Task: estimate the r2SCAN+rVV10 with HSE06 band edges result for Pt(100)/PrSF(001) (remark: this method failed a lab check: a barrier's change between two metals on one substrate; 4f levels left out).
Answer: Ec − EF at the interface -0.0213 eV and EF − Ev at the interface 2.10 eV